Calculations on Li4SrN2 (I41/amd) with r²SCAN + SOC (remark: The undoped crystal's own electrons and holes change the coefficient by 10 μV/K or more up to 10¹⁸ per cm³ at 900 K, and the second set's often at heavier doping and lower temperature too. Those values hang on the gap, and on giving electrons and holes the same relaxation time. r2SCAN usually makes a gap too narrow. HSE06 gives these bands a gap of 1.83 eV) yield an intrinsic Seebeck coefficient at 900 K with DOS scattering of -694 μV K⁻¹.

With DFT-r2SCAN, we obtain for monoclinic Sr$_{2}$LiB$_{5}$O$_{10}$ (#11) an energy separation between the two highest valence bands of 0.00 eV.

Calculations on RhIrAs6 (C2/m) with DFT-r2SCAN yield an Ir–As nearest-neighbor distance of 2.45 angstrom and a Rh–As nearest-neighbor distance of 2.45 angstrom.

Calculations on trigonal RbCsSF$_{6}$ (#156) with r²SCAN+rVV10 (remark: doubtful: it includes the strain energy of another functional's geometry) yield a ΔE$_{f}$ of -2.3 eV/atom.

With DFT-r2SCAN, we obtain for Ca3Pd2 (R-3) an rms vibrational amplitude of calcium along a single axis at T = 0 K of 0.056 angstrom and an rms vibrational amplitude of palladium along a single axis at T = 0 K of 0.047 angstrom.

Calculations on monoclinic CrIn$_{4}$Br$_{7}$ (#12) with r²SCAN+U+rVV10 yield an In-5s N(E$_{F}$) per eV per In atom of 0.39, an In-5p N(E$_{F}$) per eV per In atom of 0.023, a Cr-3d N(E$_{F}$) per eV per Cr atom of 0.21 and a Br-4p N(E$_{F}$) per eV per Br atom of 0.16.

With DFT-r2SCAN, we obtain for trigonal Ho$_{2}$O$_{2}$Se (#164) an energy separation between the two highest valence bands of 0.00 eV.

With DFT-r2SCAN, we obtain for monoclinic NpCu$_{2}$Tl$_{2}$S$_{4}$ (#12) (at T = 300 K) a lattice thermal conductivity κ$_{L}$ of 0.68 W/(m K), a lattice thermal conductivity κ$_{l}$ in the absence of isotopic disorder of 0.68 W/(m K), a lattice thermal conductivity κ$_{L}$ for 100 nm grains of 0.59 W/(m K), a phonon thermal diffusivity of 0.39 mm²/s, a constant-volume volumetric heat capacity ρc_v of 1.73 MJ/(m³ K) and a heat-capacity-weighted mean anharmonic linewidth relative to frequency (%) of 5.5.

Calculations on a sheet of CoCl3 (R-3) (1 layer) with DFT-HSE06 yield a CBM depth below vacuum of 4.8 eV.

With r²SCAN+rVV10, we obtain for trigonal Hf$_{3}$Te$_{2}$ (#164) an average volume per atom of 25 A^3/atom.

With r²SCAN and r²SCAN+rVV10, we obtain for orthorhombic InSbS$_{3}$ (#62) an ε$_{s}$ of 27.

With DFT (LDA), we obtain for monoclinic Ni$_{2}$Ge$_{2}$TeSe (#4) a near-Fermi-level density of states (DOS, window half-width ≈ 0.4 eV) of 0.350 states/eV per atom.